When the point defect N<sub>O</sub> in MgSn<sub>2</sub>O<sub>3</sub> in Pnma (site 4c at 0.09 0.25 0.05, in the growth that favours it most) is calculated with r2SCAN with HSE06 band edges (remark: further charges may be stable), the ΔE<sub>f</sub>(q = -1) with the Fermi energy at the VBM is 2.43 eV.
When the point defect K<sub>Cs</sub> in caesium lithium sulphate in Pnma (in the growth that favours it most) is calculated with r2SCAN with HSE06 band edges (remark: The perfect crystal gains by a distortion that a defect or a carrier set off in another calculation, so it is probably unstable at 0 K, and these numbers are for the undistorted form), the formation energy (E<sub>F</sub> = E<sub>g</sub>/2) is 0.34 eV.
When MoSi<sub>2</sub> (001) [I4/mmm]/Rb<sub>2</sub>HgO<sub>2</sub> (001) [I4/mmm] is calculated with r2SCAN+rVV10, the smallest cross-interface atomic separation is 3.40 angstrom and the interfacial dipole energy is 1.66 eV.
We ran r2SCAN meta-GGA on Ti<sub>5</sub>RuPd<sub>4</sub> in P4/mmm and found that its wavelength of the reflectance dip is 420 nm and its reflectance at the dip minimum is 43 %.
When Hf<sub>3</sub>P<sub>2</sub> in Pnma is calculated with r2SCAN meta-GGA, the real part of the dielectric constant at a wavelength of 633 nm is 2.5 and the Im(ε) at 633 nm is 19.
When BaAg<sub>2</sub>ZnF<sub>8</sub> in P-1 is calculated with r2SCAN shifted to the HSE06 gap, the refractive index extrapolated to infinite wavelength is 1.70, the optical permittivity ε<sub>opt</sub> is 2.88, the index of refraction at 589 nm is 1.78, the long-wavelength birefringence is 0.244, the optical anisotropy Δn (589 nm) is 0.351 and the ν<sub>d</sub> is 7.4.
When the point defect I<sub>S</sub> in molybdenite (molybdenum(IV) sulfide) in P6<sub>3</sub>/mmc is calculated with DD-RSH-CAM, the ZPL energy for hole capture by the 0 charge state is 0.95 eV, the Franck-Condon shift d<sub>FC</sub> for capture of a hole by a center of charge 0 is 0.11 eV, the average vibrational quantum for hole capture by a center of charge 0 is 32 meV, the lower-bound estimate of the Huang–Rhys parameter S for hole trapping in charge state 0 is 3.4, the crossing-point barrier for nonradiative multiphonon hole capture by the center in charge state 0 is 1.64 eV and the photoluminescence peak energy for radiative recombination of a valence-band hole with the defect in charge state 0 is 0.84 eV.
When YbCo<sub>2</sub> in Fd-3m is calculated with AM05 (remark: 4f moments left out), the DOS within ~0.4 eV of E<sub>F</sub> is 1.236 states/eV per atom, the spin polarization near the Fermi level is -60.38 % and the largest on-site spin moment is 1.337 μB.